Simulation summary

Crystal & Space group & Theory & Result \\
\hline
NiSi$_3$Sr & I4mm & DFT (r2SCAN) & volume of the unit cell 170.2 Å³; number of atoms in the cell 10 \\
AgO$_6$W$_2$ & Fm-3m & PET-OMAD-S (machine-learned potential) & volume of the unit cell (36 atoms) 456.6 Å³; volume per atom 12.68 Å³ \\
FeLiNi$_2$O$_4$ & P2/m & r2SCAN+U & volume of the unit cell (Z = 1) 71.76 Å³; volume per atom 8.970 Å³ \\
AgRh$_2$Zn$_3$ & P4/mmm & DFT (r2SCAN) & volume of the unit cell (Z = 1) 83.95 Å³ \\
BeMgSe$_2$ & P6$_3$mc & PBEsol+D3(BJ) & volume of the unit cell (Z = 2) 166.3 Å³ \\
LaCo3B2 & P6/mmm & DFT (r2SCAN) & volume of the unit cell (Z = 1) 68.40 Å³; volume per atom 11.40 Å³ \\
YBiIrSe5 & C2/m & r2SCAN+rVV10 & volume of the unit cell (Z = 8) 1513 Å³; volume per atom 23.64 Å³ \\
As$_2$CsIr$_2$ & I4/mmm & r2SCAN+rVV10 & volume of the unit cell 235.4 Å³; number of atoms in the cell 10 \\
MoTi & Pmm2 & PET-MAD-S 1.6 (machine-learned potential) & volume of the unit cell 129.7 Å³; number of atoms in the cell 8; volume per atom 16.21 Å³ \\
MgO$_6$Sn$_2$Zn & Pmc2$_1$ & DFT (PBE) & volume of the unit cell (20 atoms) 228.6 Å³; volume per atom 11.43 Å³ \\
BiLaO$_4$Zn & P2$_1$2$_1$2$_1$ & r2SCAN+rVV10 & volume of the unit cell (Z = 4) 426.2 Å³ \\
As$_4$Cd$_5$K$_2$P$_2$Zn$_3$ & Fmm2 & DFT (PBEsol) & volume of the unit cell 1484 Å³; number of formula units Z 4 \\